Simulation summary

cubic Fe15 Ti16 Zr1 in Fm-3m, dilute Zr impurity / r2SCAN meta-GGA (remark: with the Zr on Ti) / dopant solution energy 0.66 eV / dopant solution energy at the solubility limit 0.76 eV / volume change per dopant atom 6.3 Å3 / binding energy E_bind between a dopant atom and a vacancy 0.28 eV
triclinic La27 Pt17 W1 in P1, dilute W impurity / r2SCAN meta-GGA / dopant solution energy 2.17 eV / dopant solution energy at the solubility limit 2.17 eV / volume change per dopant atom 1.3 Å3 / binding energy E_bind between a dopant atom and a vacancy -0.05 eV